{"formula": "Hf4ZrGa", "sg": "C2/m", "xc": "r²SCAN", "⟨V_Bader⟩(Hf) [Å3]": 20.9, "⟨V_Bader⟩(Zr) [Å3]": 18.9, "⟨V_Bader⟩(Ga) [Å3]": 23.2}
{"formula": "RbK2Au3P2", "sg": "R-3m", "xc": "r²SCAN+rVV10", "⟨V_Bader⟩(Rb) [Å3]": 29.0, "⟨V_Bader⟩(K) [Å3]": 20.9, "⟨V_Bader⟩(Au) [Å3]": 26.6, "⟨V_Bader⟩(P) [Å3]": 30.3}
{"formula": "Sr3ThS7", "sg": "Imm2", "xc": "r²SCAN+rVV10", "⟨V_Bader⟩(Sr) [Å3]": 18.9, "⟨V_Bader⟩(Th) [Å3]": 19.6, "⟨V_Bader⟩(S) [Å3]": 29.2}
{"formula": "HgGaSbTe", "sg": "R3m", "xc": "r²SCAN+rVV10", "⟨V_Bader⟩(Hg) [Å3]": 29.7, "⟨V_Bader⟩(Ga) [Å3]": 20.8, "⟨V_Bader⟩(Sb) [Å3]": 36.9, "⟨V_Bader⟩(Te) [Å3]": 37.9}
{"formula": "Zr2TiNi2Pd2As4", "sg": "Pm", "xc": "r²SCAN", "⟨V_Bader⟩(Zr) [Å3]": 13.8, "⟨V_Bader⟩(Ti) [Å3]": 10.7, "⟨V_Bader⟩(Ni) [Å3]": 12.7, "⟨V_Bader⟩(Pd) [Å3]": 18.5, "⟨V_Bader⟩(As) [Å3]": 20.9}
{"formula": "ZrNiAuAl", "sg": "P63mc", "xc": "r²SCAN", "⟨V_Bader⟩(Zr) [Å3]": 13.8, "⟨V_Bader⟩(Ni) [Å3]": 17.6, "⟨V_Bader⟩(Au) [Å3]": 25.6, "⟨V_Bader⟩(Al) [Å3]": 8.7}
{"formula": "CrPt2Au", "sg": "P4/mmm", "xc": "r²SCAN", "⟨V_Bader⟩(Cr) [Å3]": 10.0, "⟨V_Bader⟩(Pt) [Å3]": 17.5, "⟨V_Bader⟩(Au) [Å3]": 16.8}
{"formula": "YMg3Cu", "sg": "Cmmm", "xc": "r²SCAN", "⟨V_Bader⟩(Y) [Å3]": 21.2, "⟨V_Bader⟩(Mg) [Å3]": 14.7, "⟨V_Bader⟩(Cu) [Å3]": 42.0}